According to HSE06 hybrid DFT, ZnMn2O3 in P-3m1 has a conventional cell volume of 62.94 Å³ and a number of formula units Z of 1.

According to PET-MAD-S 1.6 (machine-learned potential), In4 S1 Se5 in C2/m, #12 has a unit cell volume of 511.0 Å³, a number of atoms in the cell of 20 and a volume per atom of 25.55 Å³.

At the HISS level, Hf1 Mg1 N2 in P3m1, #156 shows a conventional cell volume of 49.25 Å³ and a number of formula units Z of 1.

According to CHGNet 0.3.0 (machine-learned potential), As2 Sn1 Zn1 in R3m, #160 has a cell volume (hexagonal axes, 12 atoms) of 318.7 Å³.

At the r2SCAN meta-GGA level, NaWSbO6 in P1 shows a conventional cell volume of 218.0 Å³ and a number of formula units Z of 2.

According to r2SCAN meta-GGA, Co3 Ir2 Ni1 Pd2 Si4 in Fmm2, #42 has a unit cell volume (Z = 4) of 591.3 Å³.

At the SevenNet-l3i5 (machine-learned potential) level, As2 La2 S1 Sc4 in Cm, #8 shows a volume of the unit cell (18 atoms) of 434.8 Å³.

At the DFT (PBE) level, Gd3 K1 S5 in C2/m, #12 shows a unit-cell volume (Z = 4) of 1016 Å³ and a volume per atom of 28.22 Å³.

According to rVV10, Ga1 S9 Sb1 Tb4 in Aea2, #41 has a volume of the conventional unit cell of 2718 Å³ and a number of atoms in the cell of 120.

According to BEEF-vdW, Co1 Fe1 Mo1 Si1 in F$\bar{4}$3m, #216 has a volume of the unit cell of 195.9 Å³, a number of atoms in the cell of 16 and a volume per atom of 12.24 Å³.

According to MACE-MPA-0 (machine-learned potential), Ba3 Ca1 O9 Ru2 in P$\bar{3}$m1, #164 has a unit-cell volume of 218.2 Å³ and a number of atoms in the cell of 15.

According to r2SCAN meta-GGA, Cu1 Pt4 Y1 in F$\bar{4}$3m, #216 has a unit cell volume (Z = 4) of 415.7 Å³.

According to r2SCAN meta-GGA, C1 La1 Mo2 Si2 in P4/mmm, #123 has a unit-cell volume of 98.39 Å³ and a number of formula units Z of 1.

According to DFT (PBEsol), Br3 Cl3 Cs2 Te1 in R3m, #160 has a conventional cell volume (hexagonal axes) of 909.4 Å³ and a number of formula units Z of 3.

At the r2SCAN+rVV10 level, ScTe in P-3m1 shows a unit cell volume of 251.7 Å³ and a number of atoms in the cell of 10.

At the DFT-LDA level, As2 Se3 in C2/m, #12 shows a unit-cell volume of 443.9 Å³, a number of atoms in the cell of 20 and a volume per atom of 22.20 Å³.

At the r2SCAN meta-GGA level, Pt2 Si1 in I4/mmm, #139 shows a unit cell volume (6 atoms) of 92.69 Å³.

At the DFT-LDA level, CaMg5Bi4 in P-3m1 shows a conventional cell volume (10 atoms) of 275.4 Å³.

At the DFT (PBEsol) level, Zr3N in P63/mmc shows a unit cell volume of 140.8 Å³, a number of atoms in the cell of 8 and a volume per atom of 17.60 Å³.

According to PET-OMAD-S (machine-learned potential), Ge1 Pd1 Ti1 in Pnma, #62 has a unit cell volume (Z = 4) of 181.9 Å³ and a volume per atom of 15.15 Å³.

At the r2SCAN meta-GGA level, Ni2 Pt5 Si1 in Pbam, #55 shows a volume of the conventional unit cell of 222.1 Å³ and a number of atoms in the cell of 16.

According to r2SCAN meta-GGA, Ti$_2$PbC MAX phase has a volume of the unit cell (Z = 2) of 124.6 Å³.

At the SOGGA level, CoNiPt2 in P-6m2 shows a unit-cell volume (Z = 2) of 103.4 Å³.

At the r2SCAN meta-GGA level, Ag6 Au1 O48 Sc5 Se12 in C2/m, #12 shows a cell volume of 2114 Å³ and a number of atoms in the cell of 144.